Computed values

compound & symmetry & system & theory & remark & result \\
\hline
BiAg2SbSe4 & Imma, orthorhombic & point defect Ag_{Bi}, in the growth that favours it most & r2SCAN with HSE06 band edges & further charges may be stable & defect formation energy at the valence band maximum (q = 0) 0.11 eV; defect formation energy at the valence band maximum (q = -1) 0.11 eV; defect formation energy at the valence band maximum (q = -2) 0.11 eV \\
ScCuS2 & P3m1, trigonal & point defect H_{i}, in the growth that favours it most & r2SCAN with HSE06 band edges & - & defect formation energy at the valence band maximum (q = +1) 0.97 eV; defect formation energy at the valence band maximum (q = -1) 3.24 eV \\
Sn3In4O12 & P1, triclinic & point defect O_{i}, in the growth that favours it most & r2SCAN with HSE06 band edges & - & defect formation energy at the valence band maximum (q = +2) 1.23 eV; defect formation energy at the valence band maximum (q = +1) 1.90 eV; defect formation energy at the valence band maximum (q = 0) 2.96 eV; defect formation energy at the valence band maximum (q = -1) 5.56 eV; defect formation energy at the valence band maximum (q = -2) 7.29 eV \\
AlGa7As8 & F-43m, cubic & point defect As_{Ga}, site 4a at 0 0 0, in the growth that favours it most & r2SCAN with HSE06 band edges & further charges may be stable & defect formation energy at the valence band maximum (q = +2) 0.38 eV; defect formation energy at the valence band maximum (q = +1) 0.74 eV; defect formation energy at the valence band maximum (q = 0) 1.54 eV \\
AuGaS2 & Cc & interstitial Au, in the growth that favours it most & r2SCAN with HSE06 band edges & - & defect formation energy at the valence band maximum (q = +1) 0.64 eV; defect formation energy at the valence band maximum (q = 0) 2.42 eV; defect formation energy at the valence band maximum (q = -1) 3.57 eV; defect formation energy at the valence band maximum (q = -2) 5.97 eV; defect formation energy at the valence band maximum (q = -3) 7.89 eV \\
IrRhHf2As2 & Pm, monoclinic & point defect V_{Hf}, site 1a at 0 0 0, in the growth that favours it most & r2SCAN with HSE06 band edges & - & defect formation energy at the valence band maximum (q = +1) 2.15 eV; defect formation energy at the valence band maximum (q = 0) 2.48 eV; defect formation energy at the valence band maximum (q = -1) 2.95 eV; defect formation energy at the valence band maximum (q = -2) 3.58 eV; defect formation energy at the valence band maximum (q = -3) 4.37 eV; defect formation energy at the valence band maximum (q = -4) 5.22 eV \\
Cd4TeSe3 & R3m, rhombohedral & point defect N_{Se}, site 3a at 0 0 0.06, in the growth that favours it most & r2SCAN+rVV10 with HSE06 band edges & - & defect formation energy at the valence band maximum (q = 0) 3.13 eV; defect formation energy at the valence band maximum (q = -1) 3.21 eV \\
Sb2S3 & C2/m, monoclinic & point defect Mn_{Sb}, site 4i at 0.13 0 0.49, in the growth that favours it most & r2SCAN+rVV10 with HSE06 band edges & further charges may be stable & defect formation energy at the valence band maximum (q = -1) 1.38 eV; defect formation energy at the valence band maximum (q = -3) 4.84 eV; defect formation energy at the valence band maximum (q = -4) 6.25 eV \\
UTm6O12 & R-3, rhombohedral & point defect H_{i}, in the growth that favours it most & r2SCAN with HSE06 band edges & further charges may be stable & defect formation energy at the valence band maximum (q = +1) -1.78 eV; defect formation energy at the valence band maximum (q = 0) 0.90 eV; defect formation energy at the valence band maximum (q = -1) 4.83 eV \\
Ba3ScCO3F7 & Cmcm, orthorhombic & point defect H_{i}, in the growth that favours it most & r2SCAN with HSE06 band edges & - & defect formation energy at the valence band maximum (q = +1) -1.87 eV; defect formation energy at the valence band maximum (q = 0) 3.40 eV; defect formation energy at the valence band maximum (q = -1) 6.70 eV \\
HfBi2CaO6 & R3, rhombohedral & point defect La_{Ca}, in the growth that favours it most & r2SCAN with HSE06 band edges & - & defect formation energy at the valence band maximum (q = +1) -1.61 eV; defect formation energy at the valence band maximum (q = 0) 1.65 eV; defect formation energy at the valence band maximum (q = -1) 4.62 eV \\
Ga2SrAs2 & P2/m, monoclinic & point defect C_{As}, site 2n at 0.24 0.5 0.02, in the growth that favours it most & r2SCAN with HSE06 band edges & - & defect formation energy at the valence band maximum (q = 0) 2.17 eV; defect formation energy at the valence band maximum (q = -1) 2.19 eV \\